Calculated properties

Au1 Bi3 Pd12 in P4/mmm | r2SCAN | E_form -0.2 eV/atom
α-quartz GeO2 in P3121, vacancy of Ge next to a vacancy of O | HSE06 (remark: the host may rearrange around v_Ge–v_O(0); v_Ge–v_O(0) may not be converged; v_Ge–v_O can rearrange into a lower defect) | (+1/0) donor level above the valence band 2.06 eV | (+1/0) donor level below the conduction band 3.40 eV | (0/−2) transition level above the valence band 3.87 eV | (0/−2) transition level below the conduction band 1.60 eV
C2H2Cl2Cu2N3 in Pnna | r²SCAN+rVV10 | B/G ratio 4.60 | longitudinal wave speed cL 3.79 km/s | transverse wave speed cT 1.56 km/s | mean sound velocity vm 1.76 km/s | Debye temperature TD 224 K | minimum phonon thermal conductivity 0.70 W/m-K
Li4 Os4 Pb1 Sn3 V4 in P-43m | PBEsol+DMFT | maximum long-time d-shell magnetic moment in the paramagnetic phase 0.043 μB | largest instantaneous d-electron local moment 1.861 μB
C4 Pt1 Sc3 in Immm | r2SCAN | C-site Vzz -1.60 ×10²¹ V/m²
Mn8 O21 in P-1 | r²SCAN+U | avg. Bader vol. (Mn) 7.5 Å3 | avg. Bader vol. (O) 15.2 Å3
Hf4VIn3 in P4/mmm | r2SCAN | ρλ along the worst axis 36.8 ×10⁻¹⁶ Ω m²
Ba2SrBN3 in P4/mmm, electrons | r²SCAN+SOC (remark: The undoped crystal's own electrons and holes change the coefficient by 10 μV/K or more up to 10¹⁸ per cm³ at 900 K, and the second set's often at heavier doping and lower temperature too. Those values hang on the gap, and on giving electrons and holes the same relaxation time. r2SCAN usually makes a gap too narrow) | thermopower at 900 K for a doping level of 1e+18 cm⁻³ -554 μV K⁻¹ | thermopower at 900 K for a doping level of 1e+19 cm⁻³ -372 μV K⁻¹ | thermopower at 900 K for a doping level of 1e+20 cm⁻³ -194 μV K⁻¹ | thermopower at 900 K for a doping level of 1e+21 cm⁻³ -114 μV K⁻¹
Au2Al in Pnnm | r2SCAN | avg. Bader vol. (Au) 21.4 Å3 | avg. Bader vol. (Al) 6.4 Å3
Cu2 Se3 Zr1 in C2/m | r²SCAN's bands fitted to HSE06's (with spin-orbit coupling) | Eg used (HSE06+SOC) 0.95 eV
Br1 Co1 I1 in I2_12_12_1 | r²SCAN+U | G 6 GPa | E-modulus 14 GPa
Pb3 Se1 Sn1 Te3 in R3m | MACE-MPA-0 (machine-learned potential) (remark: without LO-TO splitting) | maximum zone-center phonon frequency (no LO-TO splitting) 152 cm^-1
Cu5 Rh1 in P-3m1 | MACE-MPA-0 (machine-learned potential) (remark: without LO-TO splitting) | maximum zone-center phonon frequency (no LO-TO splitting) 236 cm^-1
beta-sodium titanium(III) diphosphate | r²SCAN+U | E_hull 0.0 meV per atom | density ρ 2.98 g/cm^3
C8 Sr1 in P6/mmm | r2SCAN | elastic constant C11 704 GPa | elastic constant C12 86.6 GPa | elastic constant C13 27.6 GPa | elastic constant C33 109 GPa | elastic constant C44 13.3 GPa
Ge1 In2 Se1 in I-42d | GW (G₀W₀@HSE06) | calculated electronic band gap 0.6 eV